* CuAlGeS4 (space group I-4), for T = 600 K: r²SCAN wavenumber below which vibrational modes carry 50% of the heat current 40 1/cm, wavenumber below which vibrational modes carry 90% of the heat current 70 1/cm
* antiperovskite Mn4N (space group Pm-3m), for T = 300 K: r²SCAN wavenumber below which vibrational modes carry 50% of the heat current 127 1/cm, wavenumber below which vibrational modes carry 90% of the heat current 202 1/cm
* Hg2Ge2AsP3 (space group C2), for T = 600 K: r²SCAN wavenumber below which vibrational modes carry 50% of the heat current 26 1/cm, wavenumber below which vibrational modes carry 90% of the heat current 122 1/cm
* Nd3Si2O8Cl (space group C2/c), for T = 300 K: r²SCAN wavenumber below which vibrational modes carry 50% of the heat current 47 1/cm, wavenumber below which vibrational modes carry 90% of the heat current 318 1/cm
* alpha′-Ga2S3 (space group Cc), for T = 600 K: r²SCAN wavenumber below which vibrational modes carry 50% of the heat current 47 1/cm, wavenumber below which vibrational modes carry 90% of the heat current 91 1/cm
* Ca3TeO6 (space group R-3), for T = 300 K: r²SCAN wavenumber below which vibrational modes carry 50% of the heat current 66 1/cm, wavenumber below which vibrational modes carry 90% of the heat current 139 1/cm
* Y4GeTe4 (space group C2/m), at 300 K: r2SCAN+rVV10 wavenumber below which vibrational modes carry 50% of the heat current 43 1/cm, wavenumber below which vibrational modes carry 90% of the heat current 107 1/cm
* AgCoInF6 (space group P-31c), at 300 K: r2SCAN+U wavenumber below which vibrational modes carry 50% of the heat current 40 1/cm, wavenumber below which vibrational modes carry 90% of the heat current 172 1/cm
* Cs2PdI2Br4 (space group I4/mmm), at 300 K: r2SCAN+rVV10 wavenumber below which vibrational modes carry 50% of the heat current 27 1/cm, wavenumber below which vibrational modes carry 90% of the heat current 55 1/cm
* TiSnNbO6 (space group P-31c), at 300 K: r2SCAN+U wavenumber below which vibrational modes carry 50% of the heat current 69 1/cm, wavenumber below which vibrational modes carry 90% of the heat current 215 1/cm
* RbNdW2O8 (space group C2/c), for T = 600 K: r²SCAN wavenumber below which vibrational modes carry 50% of the heat current 52 1/cm, wavenumber below which vibrational modes carry 90% of the heat current 399 1/cm
* CrSbSe4 (space group C2/m), at 300 K: r2SCAN+rVV10 wavenumber below which vibrational modes carry 50% of the heat current 49 1/cm, wavenumber below which vibrational modes carry 90% of the heat current 100 1/cm